Computed values

Mg11Cd4SnTe16 (I-42m), temperature: 300 by PET-OMAD, anharmonic (SCPH), on a structure that the potential relaxed and DFT didn't => lattice anharmonicity σ at 300 K (SCPH with a machine-learned force field, zero-point effects omitted) 0.28